Simulation summary

Rb$_{3}$TaO$_{4}$ (space group Pnma, orthorhombic) by HSE06, on the structure from r²SCAN+rVV10 => ion-clamped dielectric constant from the HSE06 hybrid functional 2.54